DFT results

## HfZrAg3 (P4/nmm)
r2SCAN results
Fermi-level density of states g(EF) in the presence of SOC: 0.29 per eV per atom

## Au2TeS (Cm)
r²SCAN+rVV10 results
Fermi-level density of states g(EF) in the presence of SOC: 0.09 per eV per atom

## CuAuAl (Ama2)
r2SCAN results
Fermi-level density of states g(EF) in the presence of SOC: 0.26 per eV per atom

## AuAsTe (Ima2)
r²SCAN+rVV10 results
Fermi-level density of states g(EF) in the presence of SOC: 0.30 per eV per atom

## MoRuRhPt (Pmmm)
r2SCAN results
Fermi-level density of states g(EF) in the presence of SOC: 0.91 per eV per atom

## Hf2TiNi2Pd2As4 (Pm)
r2SCAN results
Fermi-level density of states g(EF) in the presence of SOC: 0.17 per eV per atom

## In2SbSe (P4/mmm)
r²SCAN+rVV10 results
Fermi-level density of states g(EF) in the presence of SOC: 0.30 per eV per atom

## HfTiPd14 (P4/mmm)
r2SCAN results
Fermi-level density of states g(EF) in the presence of SOC: 0.86 per eV per atom

## NiPtF2 (R-3m)
r²SCAN+U+rVV10 results
Fermi-level density of states g(EF) in the presence of SOC: 0.29 per eV per atom

## Zr6PtAl2 (P-62m)
r2SCAN results
Fermi-level density of states g(EF) in the presence of SOC: 0.96 per eV per atom
E_coh (SOC): 5.64 eV atom⁻¹

## Sr2RhPtIn4 (Amm2)
r2SCAN results
Fermi-level density of states g(EF) in the presence of SOC: 0.42 per eV per atom

## MoSn2 (I4/mcm)
r2SCAN results
Fermi-level density of states g(EF) in the presence of SOC: 0.40 per eV per atom

## KFeUSe3 (Cmcm)
r²SCAN+rVV10 results
Fermi-level density of states g(EF) in the presence of SOC: 0.32 per eV per atom

## AgTe2Se4 (P-1)
r²SCAN+rVV10 results
Fermi-level density of states g(EF) in the presence of SOC: 0.38 per eV per atom

## PtAg5 (Cm)
r2SCAN results
Fermi-level density of states g(EF) in the presence of SOC: 0.32 per eV per atom

## ordered Ba0.5Sr0.5PdTl2 (Amm2)
r2SCAN results
Fermi-level density of states g(EF) in the presence of SOC: 0.45 per eV per atom